Computed values

Within rMS-RPBEl, CoPdNi$_2$ (I$\bar{4}$m2) (remark: another spin order may be lower) is found to have a net moment of 3.63 μB per formula unit.
Ca$_2$VO$_3$ (C2/m) was studied in r2SCAN+U, where its net moment equals 0.00 μB per formula unit.
MnFe$_3$ (I4/mmm) was studied in r²SCAN, where its net moment equals 10.64 μB per formula unit.
LiNiZn2 (Fm-3m) was studied in r²SCAN, where its net moment equals 0.00 μB per formula unit.
Within HSE06, TiIr$_2$RhAl$_4$ (R$\bar{3}$m) (remark: not the ground state) is found to have a net moment of 1.76 μB per formula unit.
Within r2SCAN+rVV10, Mg10Al3O4(NH)2(CN2)8F (R3m) is found to have a net moment of 0.00 μB per formula unit.
Within PBE, Li$_7$AlSi$_2$ (P2$_1$/m) is found to have a net moment of 0.00 μB per formula unit.
CsEuS2 (P63/mmc) was studied in PBEsol, where its net moment equals 6.0 μB per formula unit.
Within r2SCAN0, Li$_2$TiF$_6$ (lithium hexafluorotitanate) (P4$_2$/mnm) is found to have a net moment of 0.00 μB per formula unit.
Within r2SCAN+rVV10, Sc$_5$Se$_8$ (C2/m) is found to have a net moment of 0.00 μB per formula unit.
ScMg3Cu4 (Im-3m) was studied in r²SCAN, where its net moment equals 0.00 μB per formula unit.
K$_2$BaMnV$_2$O$_8$ (P$\bar{3}$m1) was studied in PBEsol+U, where its net moment equals 5.00 μB per formula unit.